DFT results

## RhPtSb2 [P-3m1, #164]
PBEsol + spin-orbit coupling results
superconducting gap Δ: 0.33 meV
relative width of the superconducting gap distribution: 52 %
London length λL: 43 nm
superconducting coherence length: 290 nm
γ (with electron-phonon mass enhancement): 7.1 mJ/(K² mol of formula units)
N_↑(EF) + N_↓(EF): 0.46 per eV per atom

## TcSi [P213, #198]
r²SCAN results
superconducting gap Δ: 0.44 meV
relative width of the superconducting gap distribution: 26 %
London length λL: 77 nm
superconducting coherence length: 86 nm
γ (with electron-phonon mass enhancement): 4.8 mJ/(K² mol of formula units)
N_↑(EF) + N_↓(EF): 0.64 per eV per atom

## ScTe4 [P4/mcc, #124]
PBEsol + spin-orbit coupling results
superconducting gap Δ: 0.044 meV
London length λL: 75 nm
superconducting coherence length: 1900 nm
γ (with electron-phonon mass enhancement): 6.0 mJ/(K² mol of formula units)
N_↑(EF) + N_↓(EF): 0.36 per eV per atom
ħΩ_p: 3.1 eV

## HfCuSi2 [P4/nmm, #129]
r²SCAN results
superconducting gap Δ: 0.037 meV
London length λL: 51 nm
superconducting coherence length: 2500 nm
γ (with electron-phonon mass enhancement): 4.3 mJ/(K² mol of formula units)
N_↑(EF) + N_↓(EF): 0.33 per eV per atom
ħΩ_p: 4.5 eV

## Ga2Ti5N3 [R-3m, #166]
r²SCAN results
superconducting gap Δ: 0.59 meV
relative width of the superconducting gap distribution: 110 %
London length λL: 83 nm
superconducting coherence length: 63 nm
γ (with electron-phonon mass enhancement): 20 mJ/(K² mol of formula units)
N_↑(EF) + N_↓(EF): 0.54 per eV per atom

## Bi2AsTe [R-3m, #166]
PBEsol + spin-orbit coupling results
superconducting gap Δ: 0.63 meV
relative width of the superconducting gap distribution: 36 %
London length λL: 43 nm
superconducting coherence length: 170 nm
γ (with electron-phonon mass enhancement): 8.8 mJ/(K² mol of formula units)
N_↑(EF) + N_↓(EF): 0.50 per eV per atom

## Zr9O2N4 [P-3c1, #165]
r²SCAN results
superconducting gap Δ: 0.11 meV
London length λL: 86 nm
superconducting coherence length: 470 nm
γ (with electron-phonon mass enhancement): 18 mJ/(K² mol of formula units)
N_↑(EF) + N_↓(EF): 0.35 per eV per atom
ħΩ_p: 2.7 eV

## ThRhSi3 [I4mm, #107]
PBEsol + spin-orbit coupling results
superconducting gap Δ: 0.027 meV
London length λL: 60 nm
superconducting coherence length: 3100 nm
γ (with electron-phonon mass enhancement): 5.4 mJ/(K² mol of formula units)
N_↑(EF) + N_↓(EF): 0.33 per eV per atom
ħΩ_p: 3.9 eV